First-principles data

At the PBEsol level, B2 MnRh shows a unit-cell volume of 26.66 Å³ and a number of atoms in the cell of 2.
According to HSE06, ZnWN2 (P63/mmc) has a unit-cell volume (Z = 2) of 78.08 Å³ and a volume per atom of 9.760 Å³.
At the r²SCAN level, ZrTa5C2 (C2/m) shows a unit-cell volume (16 atoms) of 248.6 Å³.
At the MS2 level, Ca2C (Fm-3m) shows a unit-cell volume of 246.7 Å³ and a number of formula units Z of 4.